Computed values

compound & space group & method & result \\
\hline
CaAu$_{4}$In$_{2}$ & I4/mmm, tetragonal & PET-OMAD-S (machine-learned potential) & unit cell volume 282.2 Å³; number of formula units Z 2; volume per atom 20.16 Å³ \\
LiTlTe$_{2}$ & I$\bar{4}$2d, tetragonal & PBE & unit cell volume (Z = 4) 564.5 Å³ \\
SrRh$_{3}$Zn$_{2}$ & P6/mmm, hexagonal & r2SCAN & unit cell volume (Z = 1) 104.3 Å³ \\
CsPbYO$_{3}$ & P2$_{1}$/m, monoclinic & r²SCAN+rVV10 & unit cell volume (12 atoms) 236.2 Å³; volume per atom 19.68 Å³ \\
RhZr7Sn15WO48 & P1 & r2SCAN & unit cell volume (Z = 1) 882.7 Å³ \\
Rb$_{2}$ZrO$_{3}$ & Cmcm, orthorhombic & r²SCAN+rVV10 & unit cell volume (24 atoms) 460.6 Å³ \\
TiAgCuAl & F$\bar{4}$3m, cubic & PET-OMAD-S (machine-learned potential) & unit cell volume 235.6 Å³; number of formula units Z 4 \\
CuAl2-type Fe$_{2}$B & - & r2SCAN & unit cell volume (12 atoms) 109.8 Å³ \\
WSnS$_{2}$Te$_{2}$ & C2, monoclinic & PBEsol & unit cell volume 415.1 Å³; number of atoms in the cell 12 \\
ordered Mg$_{0.5}$Cd$_{0.5}$S & R3m, rhombohedral & r²SCAN+D3(BJ)-ATM & unit cell volume (hexagonal axes) 569.8 Å³; number of atoms in the cell 24; volume per atom 23.74 Å³ \\
marshite (CuI) & - & revPBE & unit cell volume 233.9 Å³; number of formula units Z 4 \\
Pb2SeTe & R3m & LDA & unit cell volume (hexagonal axes) 367.0 Å³; number of atoms in the cell 12 \\